According to HSE06 hybrid DFT, a (01$\bar{1}$2)-oriented Ca$_4$PtO$_6$ surface in R$\bar{3}$c (outermost layer half a layer of O, subsurface half a layer of PtO and Ca, from the bulk band edges) has a surface ionization energy of 5.75 eV.
At the HSE06 hybrid DFT level, a (01$\bar{1}$3)-oriented Ca$_3$Cu$_2$Zn$_2$P$_4$ surface in P$\bar{3}$m1 (outermost layer Zn, subsurface P, from the bulk band edges) shows a surface ionization energy of 3.40 eV.
According to r2SCAN meta-GGA, a (11$\bar{2}$3)-oriented Ca$_2$Hf$_7$O$_{16}$ surface in R$\bar{3}$ (outermost layer 5 O, subsurface 3 O, from the bulk band edges) has a surface ionization energy of 6.82 eV.
According to LAK, the (100) surface of Tl2CdGeS4 in I-42m (11.5 Å film) has a surface ionization energy of 6.32 eV.
At the r2SCAN+U level, the (10-14) surface plane of Y3Mn2Sb3O14 in #166 (half a layer of O termination above 2 O and YMn2Sb, from the bulk band edges) shows a surface ionization energy of 4.94 eV.
According to r2SCAN+rVV10, a (10$\bar{1}$2)-oriented Ba$_3$OS$_2$ surface in P$\bar{3}$m1 (outermost layer Ba, subsurface S, from the bulk band edges) has a surface ionization energy of 4.30 eV.
According to r2SCAN meta-GGA, the (010) surface of BaSn2Te3 in C2/c (9.9 Å film) has a surface ionization energy of 4.28 eV.
At the HISS level, a sheet of HPbOI in C2/m (3 layers) shows a surface ionization energy of 6.50 eV.